compound; space group; system; method; remark; result
CuTb₃SiSe₇; P6₃, No. 173; aluminum replacing silicon; r²SCAN with HSE06 band edges; 4f levels left out; "transition level above valence band (0/-1) 0.04 eV; transition level below conduction band (0/-1) 2.31 eV"
ordered Hg₀.₅Cd₀.₅S; Pna2₁, No. 33; -; r²SCAN+rVV10; -; bulk modulus 62 GPa